orthorhombic RuSb2 (010)/hexagonal CaTa4O11 (10-12) stack; r2SCAN+rVV10; work of separation: 0.608 J/m²; shortest distance across: 2.14 Å; interface dipole: 0.756 eV